First-principles data

Compound	Space group	Theory	N<sub>2</sub> adsorption energy ΔE<sub>ads</sub> in the molecular state from r2SCAN [eV]
SrLa<sub>2</sub>Ge<sub>2</sub>Si(010) surface	#63	r²SCAN	-1.16